Computed values

formula, symmetry, system, method, maximum first-shell Ba–neighbour separation r_max [Å], strain component in the direction normal to (001) [%]
As2 Ba3 In2 P2, #8, (001) in-plane biaxial strain of -1.5%, hybrid DFT (HSE06), 3.788, 0.235